With r2SCAN, we obtain for tetragonal CsCuSe2Zn [I4/m, tetragonal] an E_f of -0.81 eV per atom. With r2SCAN+D4, we obtain for orthorhombic UO2(OH)2·H2O [Pnc2, orthorhombic] an E_f of -1.92 eV per atom. When UO3(H2O)2 (phase not stated) is measured, the formation enthalpy is -437.3 kcal/mol (298 K, solution calorimetry). Calculations on tetragonal CN2NbTi2 [I4mm, tetragonal] with r2SCAN yield an E_f of -1.44 eV per atom. Calculations on triclinic H3BO3 (orthoboric acid) [P-1, triclinic] with r2SCAN+rVV10 yield an E_f of -1.63 eV per atom. Experimentally, H3BO3 (triclinic, P-1) has a formation enthalpy of -1094.3 kJ/mol (298 K).